Mg5Au4Al4 (space group I4/m, #87) by DFT (r2SCAN) => energy above hull 61 meV/atom, cohesive energy 3.24 eV/atom, states at Fermi level 0.30 per eV per atom, unenhanced Sommerfeld coefficient 9.2 mJ/(mol K²), density 7.08 g/cm³, formation energy with spin-orbit coupling -0.450 eV/atom
Y4Rh3 (space group R-3m, #166) by DFT (r2SCAN) => energy above hull 12 meV/atom, cohesive energy 5.47 eV/atom, states at Fermi level 0.46 per eV per atom, unenhanced Sommerfeld coefficient 7.63 mJ/(mol K²), density 7.00 g/cm³
Mg2Ag5Au (space group Pbam, #55) by DFT (r2SCAN) => energy above hull 25 meV/atom, cohesive energy 2.84 eV/atom, states at Fermi level 0.30 per eV per atom, unenhanced Sommerfeld coefficient 5.60 mJ/(mol K²), density 9.35 g/cm³, formation energy with spin-orbit coupling -0.195 eV/atom
BaRu2Ge2 (space group Fddd, #70) by DFT (r2SCAN) => energy above hull 0.0 meV/atom, cohesive energy 5.02 eV/atom, states at Fermi level 0.27 per eV per atom, unenhanced Sommerfeld coefficient 3.15 mJ/(mol K²), density 7.46 g/cm³
PdAu5Zn4 (space group P4/mmm, #123) by DFT (r2SCAN) => energy above hull 56 meV/atom, cohesive energy 2.93 eV/atom, states at Fermi level 0.28 per eV per atom, unenhanced Sommerfeld coefficient 6.5 mJ/(mol K²), density 14.31 g/cm³, formation energy with spin-orbit coupling -0.222 eV/atom
BaAg2SnGe (space group P4/nmm, #129) by DFT (r2SCAN) => energy above hull 51 meV/atom, cohesive energy 3.34 eV/atom, states at Fermi level 0.44 per eV per atom, unenhanced Sommerfeld coefficient 5.20 mJ/(mol K²), density 7.29 g/cm³, formation energy with spin-orbit coupling -0.354 eV/atom
YSb2 (space group Cmce) by r²SCAN+rVV10 => energy above hull 46 meV/atom, cohesive energy 4.20 eV/atom, states at Fermi level 0.24 per eV per atom, unenhanced Sommerfeld coefficient 1.74 mJ/(mol K²), density 6.67 g/cm³, formation energy with spin-orbit coupling -0.894 eV/atom
Ta2NbMo3 (space group P4/mmm, #123) by PBEsol+DMFT => electronic heat capacity coefficient γ 9.066 mJ/(mol K²)